Calculated properties

Formula	Symmetry	System	Functional	Density of states within about 0.2 eV of the Fermi level [states/eV per atom]
barium strontium mercury antimonide BaSrHg$_{2}$Sb$_{2}$	P-3m1	at 6 gigapascals	DFT (PBEsol)	0.342